Simulation summary

trigonal ZnGaON (space group P3m1) by r2SCAN → volume of the conventional unit cell (Z = 1) 46.44 Å³, volume per atom 11.61 Å³